When orthorhombic Ga3Ni (Cmcm) is calculated with r2SCAN, the magnetic moment is 0.00 μB/atom.